Calculated properties

According to r2SCAN+rVV10, GaS2 (space group P-1, #2) (600 K) has a 50% quantile of the κL-weighted phonon frequency distribution of 54 cm^-1 and a 90% quantile of the κL-weighted phonon frequency distribution of 125 cm^-1. According to r2SCAN+rVV10, NbS8P2 (space group Cmce, #64) (300 K) has a 50% quantile of the κL-weighted phonon frequency distribution of 38 cm^-1 and a 90% quantile of the κL-weighted phonon frequency distribution of 132 cm^-1. At the r2SCAN level, SrGeN2 (space group C2/c) (at 300 K) shows a 50% quantile of the κL-weighted phonon frequency distribution of 72 cm^-1 and a 90% quantile of the κL-weighted phonon frequency distribution of 216 cm^-1. According to r2SCAN+U, V2InO6 (space group P-1, #2) (300 K) has a 50% quantile of the κL-weighted phonon frequency distribution of 61 cm^-1 and a 90% quantile of the κL-weighted phonon frequency distribution of 260 cm^-1. At the r2SCAN level, inverse spinel zinc orthostannate (space group Imma, #74) (600 K) shows a 50% quantile of the κL-weighted phonon frequency distribution of 57 cm^-1 and a 90% quantile of the κL-weighted phonon frequency distribution of 164 cm^-1. At the r2SCAN+rVV10 level, LaCaPS (space group R3m, #160) (300 K) shows a 50% quantile of the κL-weighted phonon frequency distribution of 69 cm^-1 and a 90% quantile of the κL-weighted phonon frequency distribution of 159 cm^-1. According to r2SCAN, AlScAg2O4 (space group P-3m1, #164) (600 K) has a 50% quantile of the κL-weighted phonon frequency distribution of 124 cm^-1 and a 90% quantile of the κL-weighted phonon frequency distribution of 332 cm^-1. At the r2SCAN+U level, Ca2TaWO6 (space group P21/c) (at 300 K) shows a 50% quantile of the κL-weighted phonon frequency distribution of 67 cm^-1 and a 90% quantile of the κL-weighted phonon frequency distribution of 193 cm^-1.